Crystal & Symmetry & System & Functional & Remark & Result \\
\hline
ZnAl$_2$ZrN$_4$ & Pm & - & PET-MAD-S 1.6+D3(BJ) (machine-learned potential) & - & lowest optical phonon at the zone centre (negative if imaginary) 142.3 cm⁻¹ \\
InGa$_2$Al$_2$As$_5$ & I$\bar{4}$m2 & +1.5% strain applied along the [110] axis & HSE06 hybrid DFT & - & lowest optical phonon at the zone centre (negative if imaginary) 55.38 cm⁻¹ \\
Cd$_3$ZnSe$_4$ & Amm2 & - & PET-OMat-S (machine-learned potential) & - & lowest optical phonon at the zone centre (negative if imaginary) 35.27 cm⁻¹ \\
K$_4$Cu$_4$SeS$_3$ & Imm2 & (010)-plane biaxial strain: +2.4%, cell clamped out of plane & DFT (PBEsol) & - & lowest optical phonon at the zone centre (negative if imaginary) 55.00 cm⁻¹ \\
BTe & P$\bar{3}$m1 & - & rev-vdW-DF2 & - & lowest optical phonon at the zone centre (negative if imaginary) 90.92 cm⁻¹; mean lattice thermal conductivity at 300 K 41.26 W/(m K); lattice thermal conductivity across the c axis at 300 K 60.51 W/(m K) \\
CaScCu2Pb2 & P-3m1 & +1.5% biaxial strain in the (0001) plane, other dimensions held & SevenNet-0 (machine-learned potential) & - & lowest optical phonon at the zone centre (negative if imaginary) 46.65 cm⁻¹ \\
Mg$_6$Pd$_2$Zn & P$\bar{3}$m1 & - & PET-MAD-S 1.6 (machine-learned potential) & - & lowest optical phonon at the zone centre (negative if imaginary) 37.70 cm⁻¹ \\
Ni$_9$ZnBi$_2$ & P4/mmm & - & SevenNet-0 (machine-learned potential) & - & lowest optical phonon at the zone centre (negative if imaginary) 54.88 cm⁻¹ \\
LaY4 & I4/m & - & DFT (PBEsol) & - & lowest optical phonon at the zone centre (negative if imaginary) 72.19 cm⁻¹; resistivity from phonons at 300 K (in the basal plane) 99.52 μΩ cm; resistivity from phonons at 300 K (along c) 59.49 μΩ cm; electron-phonon coupling constant λ 0.717; electrons' mean free path at 300 K 1.848 nm \\
VRuGa & I4mm & - & DFT (PBEsol) & - & lowest optical phonon at the zone centre (negative if imaginary) 189.6 cm⁻¹; resistivity from phonons at 300 K (in the basal plane) 20.89 μΩ cm; resistivity from phonons at 300 K (along c) 28.06 μΩ cm; electron-phonon coupling constant λ 0.249; electrons' mean free path at 300 K 7.218 nm \\
V$_4$RhAu$_3$ & I4/mmm & lattice fixed to that of Ta$_4$RhAu$_3$ & r2SCAN meta-GGA & doubtful: the cells may be in different spin or electronic states, so their differences needn't come from the stated change & lowest optical phonon at the zone centre (negative if imaginary) -50.45 cm⁻¹ \\
Cd$_3$ZnSe$_3$Te & Cm & at 3 GPa & Stillinger-Weber (force field) & - & lowest optical phonon at the zone centre (negative if imaginary) 65.85 cm⁻¹ \\
Co$_4$Ni$_5$ & I4/mmm & - & SevenNet-0 (machine-learned potential) & - & lowest optical phonon at the zone centre (negative if imaginary) 152.1 cm⁻¹ \\
β-GaS & - & +3% strain applied along the [11$\bar{2}$0] axis & optB88-vdW & - & lowest optical phonon at the zone centre (negative if imaginary) 28.64 cm⁻¹ \\
Hg$_6$S$_3$Se$_2$Te & P31m & - & DFT (PBEsol) & - & lowest optical phonon at the zone centre (negative if imaginary) 20.23 cm⁻¹; mean lattice thermal conductivity at 300 K 0.536 W/(m K); lattice thermal conductivity across the c axis at 300 K 0.529 W/(m K); lattice thermal conductivity along the c axis at 300 K 0.549 W/(m K); mean lattice thermal conductivity at 300 K with a single isotope of each element 0.537 W/(m K) \\
FrRb2TaO4 & I-42m & on the lattice of FrK2TaO4 & DFT (PBEsol) & - & lowest optical phonon at the zone centre (negative if imaginary) -51.60 cm⁻¹ \\